DFT results

MoSe4Te4W3 (space group P3m1) / r2SCAN+rVV10 / bulk modulus 46 GPa
Sc4Mg5Zr4 (space group I4/m) / r2SCAN / magnetization 0.13 T / spin polarization at the Fermi level 12 %